DFT results

r²SCAN+rVV10 gives the 151Eu Mössbauer resonance in MgEuRb₂Sb₂ (P4̄m2) a europium isomer shift referenced to EuF₃ of -8.8 mm/s, a Eu quadrupole coupling constant of 3.49 mm/s, a Eu-site Vzz of 2.78 ×10²¹ V/m² and an asymmetry parameter η of the Eu EFG tensor of 0.00.